Simulation summary

## hexagonal Li2Se2 (P6_3/mmc)
HSE06 results
theoretical energy gap: 1.08 eV

## PdCr2Se4 (C2/m)
r2SCAN+rVV10 results
magnetic moment: 0.00 Bohr magnetons per atom

## rhombohedral Pr(HCO2)3 (R3m)
r²SCAN results
remark: signs depend on the cell's orientation
second-harmonic generation coefficient d22: 2.47 pm/V
second-harmonic generation coefficient d33: -0.67 pm/V
second-harmonic generation coefficient d31: 0.02 pm/V

## MnVF6 (P-1)
r2SCAN+U shifted to the HSE06 gap results
theoretical absorption threshold measured from the band-gap energy: 0.04 eV
direct absorption onset at α = 10 μm⁻¹: 2.39 eV
direct optical absorption coefficient α at λ = 589 nm: 0.00 per μm
ideal solar cell efficiency for a 0.5 μm thick absorber with direct absorption only: 15.3 %

## tetragonal FePd3 (101) (I4/mmm), terminated by a half layer of Fe, with Pd beneath
r²SCAN results
surface energy σ: 1.95 J m⁻²

## monoclinic Pb2ZnNSb (P2_1/m)
GGA-PBEsol results
enthalpy of formation: 0.25 eV/atom

## monoclinic Ba3Zn2In4 (C2/m)
r²SCAN results
shear modulus of elasticity: 23.2 GPa
E-modulus: 56.1 GPa
ν: 0.21
ρ: 5.90 g cm⁻³
bulk modulus B: 31.3 GPa
A_U: 0.43

## Al(111)/single-layer antimonene
r2SCAN+rVV10 with HSE06 band edges results
remark: this method failed a lab check: a barrier's change between two contacts, against spectra
n-SBH: 0.642 eV
p-SBH: 0.827 eV

## beta-NaFeO2
r2SCAN+U results
ΔE to next VB (same spin): 0.00 eV

## Ca2Au3Ga (Cm)
r²SCAN results
V_zz at the Ga nucleus: 5.98 ×10²¹ V/m²
EFG asymmetry (Ga): 0.15
Ga NQCC (absolute value): 24.7 MHz
highest pure quadrupole resonance frequency of gallium: 12.4 MHz

## Ba4In8Ge15 (R3), temperature: 300
Boltzmann equation in r2SCAN+rVV10 results
orientation-averaged phonon thermal conductivity at room temperature from r²SCAN Boltzmann transport calculations: 0.35 W/(m K)
minimum over directions of the lattice thermal conductivity κ_l at room temperature from r2SCAN Boltzmann transport: 0.34 W/(m K)
ratio of largest to smallest principal lattice thermal conductivity at room temperature from the phonon Boltzmann equation at the r²SCAN level: 1.11
mean fractional phonon linewidth ⟨Γ/ω⟩ at room temperature from vdW-corrected r²SCAN: 7.4 %
wave-like tunneling fraction of the lattice thermal conductivity at room temperature from r2SCAN with van der Waals corrections: 60 %

## cubic Co2CrAl (111) (Fm-3m), terminated by a half layer of Co, with Al beneath
r²SCAN results
vacuum work function: 3.88 eV

## monoclinic PdGeS3 (C2/m), missing palladium atom, at the defect's most favorable μ limit
r2SCAN+rVV10 with HSE06 band edges results
energy of formation for net charge +2 with the electron chemical potential at the VBM: 1.75 eV
energy of formation for net charge +1 with the electron chemical potential at the VBM: 1.77 eV
energy of formation for net charge 0 with the electron chemical potential at the VBM: 2.21 eV
energy of formation for net charge -1 with the electron chemical potential at the VBM: 3.02 eV
energy of formation for net charge -2 with the electron chemical potential at the VBM: 4.47 eV

## orthorhombic Rb2MoO2F4 (Cmc2_1)
r²SCAN results
m*_DOS (electrons): 30 m_e
effective conduction band density of states (300 K): 4.1e+21 per cm³
energy separation between the two lowest conduction bands: 0.00 eV
effective mass (holes): 12 m_e
hole DOS mass m_dh: 19 m_e
N_v at room temperature: 2.1e+21 per cm³

## orthorhombic CaBi2Ta2O9, substitutional lithium on the calcium site, at the defect's most favorable μ limit
r2SCAN with HSE06 band edges results
energy of formation for net charge +1 with the electron chemical potential at the VBM: 1.49 eV
energy of formation for net charge -1 with the electron chemical potential at the VBM: 2.42 eV

## MgAl2C2(0001)/CaPdF6(01-12) interface
r2SCAN+rVV10 results
interfacial work of separation: 2.88 J m⁻²
shortest distance across the interface: 1.70 Å